DFT (r2SCAN) gives V2Ru (space group P-3m1, No. 164) a C11 of 397 GPa, a C12 of 171 GPa, a C13 of 193 GPa, a C33 of 375 GPa, a C44 of 141 GPa and a C14 of 37.9 GPa. DFT (r2SCAN) predicts that CaB3O5(OH) (space group Pna21) has a total (electronic + ionic) dielectric constant of 6.9.